First-principles data

LuBr₂F [No. 194]
functional: r2SCAN+rVV10
unit cell volume: 182.7 Å³
number of formula units Z: 2

CsPtGe3 [I4mm]
functional: DFT-LDA
volume of the unit cell: 216.0 Å³
number of atoms in the cell: 10
volume per atom: 21.60 Å³